## In4AsP3 [P-43m]
GFN1-xTB (tight binding) results
cell volume: 215.4 Å³
number of formula units Z: 1

## VNbSe2S2 [P3m1]
rev-vdW-DF2 results
cell volume: 116.3 Å³
number of atoms in the cell: 6

## HfTiC2 [P4/mmm]
PBEsol results
cell volume: 44.64 Å³
number of atoms in the cell: 4

## Re4WNbTa4 [I4/mmm]
r²SCAN results
cell volume (40 atoms): 653.2 Å³
volume per atom: 16.33 Å³

## Ni20Sc3B6 [Fm-3m]
r²SCAN results
cell volume (Z = 4): 1172 Å³

## BiLaS2I2 [Pmm2]
r2SCAN+D4 results
cell volume (Z = 1): 228.0 Å³

## Hf2TiZrN4 [I-4m2]
r²SCAN results
cell volume (16 atoms): 180.5 Å³

## CrS (chromium(II) sulfide) [P63/mmc]
r²SCAN results
remark: not the ground state
cell volume: 66.66 Å³
number of atoms in the cell: 4
volume per atom: 16.66 Å³

## ZrTiO4 [P-4m2]
SevenNet-l3i5 (machine-learned potential) results
cell volume (6 atoms): 65.60 Å³

## CuGeAsTe [P-3m1]
r2SCAN+rVV10 results
cell volume: 190.8 Å³
number of formula units Z: 2
volume per atom: 23.85 Å³

## PbLu2I2 [R-3m]
optB88-vdW results
cell volume (hexagonal axes, 15 atoms): 519.6 Å³

## InB4P4Sb [R3m]
r²SCAN results
cell volume (hexagonal axes): 466.3 Å³
number of formula units Z: 3

## MnP-type ZrTe [Pnma]
r²SCAN results
cell volume (8 atoms): 198.9 Å³

## Cd3STe2 [Cm]
r²SCAN results
cell volume (12 atoms): 381.3 Å³

## AlCu2Pd [F-43m]
PBEsol results
cell volume (Z = 4): 205.0 Å³

## TiScN2 [P4/mmm]
PET-OMat-S (machine-learned potential) results
cell volume (4 atoms): 41.92 Å³